Simulation summary

CuGeF4 [C2/c], P = 3 GPa; hybrid DFT (HSE06); lattice parameter a: 7.029 Å; b: 11.06 Å; cell length c: 5.038 Å; mass per unit volume: 4.527 g cm⁻³; mean nearest-neighbour distance: 1.927 Å
FeCo4 [R-3m]; DFT (PBEsol); lowest zone-center optical phonon frequency (negative if imaginary): 79.26 cm^-1